Computed values

crystal & system & functional & Eb (F(S)¹⁺ + Hᵢ¹⁺ -> (F(S)-Hᵢ)²⁺, positive = bound) [eV] & Eb (F(S)⁰ + Hᵢ⁰ -> (F(S)-Hᵢ)⁰, positive = bound) [eV] & Eb (F(S)⁰ + Hᵢ¹⁻ -> (F(S)-Hᵢ)¹⁻, positive = bound) [eV] \\
\hline
2H-moly disulfide & fluorine at the sulfur position paired with hydrogen in an interstitial position (F(S)–Hᵢ) & HSE & -0.11 & 1.13 & 1.23 \\